Calculated properties

NaReO₄ [P4̄3m, no. 215] was studied in PBE, where its cell volume equals 105.4 Å³, its number of formula units Z equals 1 and its volume per atom equals 17.56 Å³.
In₃NSb₂ [I4̄m2, no. 119] was studied in PET-OMAD-S (machine-learned potential), where its unit cell volume equals 322.3 Å³, its number of formula units Z equals 2 and its volume per atom equals 26.86 Å³.
BePbSb₂ [I4̄2d, no. 122] was studied in PBEsol, where its volume of the conventional unit cell equals 458.3 Å³ and its number of atoms in the cell equals 16.
Within PET-OMat-S (machine-learned potential), TiVO₄ [Cm, no. 8] is found to have a unit cell volume of 292.0 Å³ and a number of atoms in the cell of 24.
Co₁₂Rh₃Pt [Imm2, no. 44] was studied in r²SCAN, where its volume of the conventional unit cell equals 375.4 Å³ and its number of atoms in the cell equals 32.
Ca₃SnGe₂Te₆ [P1, no. 1] was studied in r²SCAN, where its volume of the conventional unit cell equals 381.9 Å³ and its number of atoms in the cell equals 12.
Within HSE06, alpha-BaZn2As2 [Pnma] is found to have a unit cell volume of 468.2 Å³, a number of formula units Z of 4 and a volume per atom of 23.41 Å³.
Within r²SCAN, Pd8Cu [I4/mmm] is found to have a unit cell volume of 262.4 Å³, a number of atoms in the cell of 18 and a volume per atom of 14.58 Å³.